First-principles data

DFT-r2SCAN gives Cu2Al (space group I4/mmm) a Cu 3d partial density of states at the Fermi level per eV per Cu atom of 0.062 and an Al 3p partial density of states at the Fermi level per eV per Al atom of 0.26.

DFT-r2SCAN predicts that CaCo2Ga2 (space group P4/nmm) has a Ca 3d partial density of states at the Fermi level per eV per Ca atom of 0.24, a Co 3d partial density of states at the Fermi level per eV per Co atom of 0.81, a Ga 4s partial density of states at the Fermi level per eV per Ga atom of 0.050 and a Ga 4p partial density of states at the Fermi level per eV per Ga atom of 0.23.

DFT-r2SCAN gives orthorhombic Sc$_{2}$GeAs (space group Cmcm) a Sc 3d partial density of states at the Fermi level per eV per Sc atom of 0.46, a Ge 4s partial density of states at the Fermi level per eV per Ge atom of 0.004, a Ge 4p partial density of states at the Fermi level per eV per Ge atom of 0.26, an As 4s partial density of states at the Fermi level per eV per As atom of 0.001 and an As 4p partial density of states at the Fermi level per eV per As atom of 0.052.

DFT-r2SCAN gives hexagonal V$_{2}$SiC (space group P6$_{3}$/mmc) a V 3d partial density of states at the Fermi level per eV per V atom of 0.86, a Si 3p partial density of states at the Fermi level per eV per Si atom of 0.13 and a C 2p partial density of states at the Fermi level per eV per C atom of 0.034.

DFT-r2SCAN predicts that orthorhombic Sr$_{4}$Pt$_{3}$Ge (space group Pmm2) has a Sr 4d partial density of states at the Fermi level per eV per Sr atom of 0.30, a Pt 5d partial density of states at the Fermi level per eV per Pt atom of 0.18, a Ge 4s partial density of states at the Fermi level per eV per Ge atom of 0.012 and a Ge 4p partial density of states at the Fermi level per eV per Ge atom of 0.96.

DFT-r2SCAN predicts that monoclinic Ba$_{3}$CaPt$_{2}$O$_{9}$ (space group C2/c) has a Ba 5d partial density of states at the Fermi level per eV per Ba atom of 0.083, a Ca 3d partial density of states at the Fermi level per eV per Ca atom of 0.036, a Pt 5d partial density of states at the Fermi level per eV per Pt atom of 1.25 and an O 2p partial density of states at the Fermi level per eV per O atom of 0.41.

DFT-r2SCAN gives tetragonal ZrNi$_{12}$In$_{3}$ (space group P4/mmm) a Zr 4d partial density of states at the Fermi level per eV per Zr atom of 0.19, a Ni 3d partial density of states at the Fermi level per eV per Ni atom of 0.81, an In 5s partial density of states at the Fermi level per eV per In atom of 0.077 and an In 5p partial density of states at the Fermi level per eV per In atom of 0.13.

r2SCAN+U predicts that NiNbO4 (space group C2/m) has a Ni 3d partial density of states at the Fermi level per eV per Ni atom of 0.39, a Nb 4d partial density of states at the Fermi level per eV per Nb atom of 0.045 and an O 2p partial density of states at the Fermi level per eV per O atom of 0.20.